First-principles data

Calculations on scheelite-type CsTcO4 (I41/a) with r²SCAN with spin–orbit coupling yield a valence spin splitting of 0.00 meV, a valence spin splitting coefficient α of 0.00 eV Å, a conduction spin splitting of 0.00 meV and a conduction spin splitting coefficient α of 0.00 eV Å.

Calculations on triclinic C22H26N4O2S2 (No. 2) with r²SCAN with spin–orbit coupling yield a valence spin splitting of 0.00 meV, a valence spin splitting coefficient α of 0.00 eV Å, a conduction spin splitting of 0.00 meV and a conduction spin splitting coefficient α of 0.00 eV Å.

Calculations on tetragonal Fr2CaAt4 (No. 139) with r²SCAN with spin–orbit coupling yield a valence spin splitting of 0.00 meV, a valence spin splitting coefficient α of 0.00 eV Å, a conduction spin splitting of 0.00 meV and a conduction spin splitting coefficient α of 0.00 eV Å.

With r²SCAN with spin–orbit coupling, we obtain for orthorhombic Ba5Ti2As6 (No. 55) a valence spin splitting of 0.00 meV, a valence spin splitting coefficient α of 0.00 eV Å, a conduction spin splitting of 0.00 meV and a conduction spin splitting coefficient α of 0.00 eV Å.

With r²SCAN with spin–orbit coupling, we obtain for CsMgRhCl6 (P312) a valence spin splitting of 46 meV, a valence spin splitting coefficient α of 0.14 eV Å and a conduction spin splitting of 4 meV.

Calculations on SrIn2TiF8 (P2/m) with r²SCAN with spin–orbit coupling yield a valence spin splitting of 0.00 meV, a valence spin splitting coefficient α of 0.00 eV Å, a conduction spin splitting of 0.00 meV and a conduction spin splitting coefficient α of 0.00 eV Å.

With r²SCAN with spin–orbit coupling, we obtain for orthorhombic Ca4GaSb (No. 62) a valence spin splitting of 0.00 meV, a valence spin splitting coefficient α of 0.00 eV Å, a conduction spin splitting of 0.00 meV and a conduction spin splitting coefficient α of 0.00 eV Å.

With r²SCAN with spin–orbit coupling, we obtain for monoclinic C5H6S4 (No. 15) a valence spin splitting of 0.00 meV, a valence spin splitting coefficient α of 0.00 eV Å, a conduction spin splitting of 0.00 meV and a conduction spin splitting coefficient α of 0.00 eV Å.